Co–Cr–B glass (51 at.% Co, 34 at.% Cr and 15 at.% B) / r²SCAN (remark: a learned potential made the glass) / vibrational contribution to the entropy at 300 K 3.09 k_B per atom / zero-point energy 46.3 meV atom⁻¹
SrRuRh2Ga4 (R-3m) / r²SCAN / energy above hull (E_hull) 51 meV atom⁻¹ / atomization energy per atom 4.38 eV atom⁻¹ / DOS at the Fermi level 0.26 per eV per atom / bare electronic specific heat coefficient γ 4.88 mJ/(mol K²) / calculated density 7.88 g/cm^3